Computed values

| formula | space group | functional | cell volume V (Z = 1) [Å³] |
|---|---|---|---|
| PdTe2 | P-3m1 | PET-MAD-S 1.6 (machine-learned potential) | 75.93 |